Computed values

Crystal & Symmetry & Method & Result \\
\hline
Hf4RuAlC2 & P-6m2 & PET-OMat-S (machine-learned potential) & unit cell volume 128.1 Å³; number of atoms in the cell 8 \\
Cs$_2$Rb$_3$KI$_6$ (cesium rubidium potassium iodide) & C2/m, monoclinic & r2SCAN+rVV10 & unit cell volume (24 atoms) 1210 Å³ \\
TaSi5C6 & P3m1 & PBEsol & unit cell volume 131.3 Å³; number of atoms in the cell 12 \\
MoReO$_6$ (molybdenum rhenium oxide) & Fm-3m, cubic & r²SCAN & unit cell volume 427.5 Å³; number of atoms in the cell 32 \\
K$_4$ZnPAs & Cm, monoclinic & PBEsol & unit cell volume (Z = 2) 482.5 Å³ \\
CuCo$_2$InO$_4$ (copper cobalt indium oxide) & C2/m, monoclinic & PBE & unit cell volume (Z = 2) 179.7 Å³ \\
Gd$_3$PdRh$_5$In$_3$ intermetallic & Imm2, orthorhombic & PBEsol & unit cell volume (Z = 2) 432.3 Å³; volume per atom 18.01 Å³ \\
SrLi$_2$AlSe$_4$ (strontium lithium aluminum selenide) & I222, orthorhombic & PBEsol & unit cell volume (Z = 2) 369.9 Å³ \\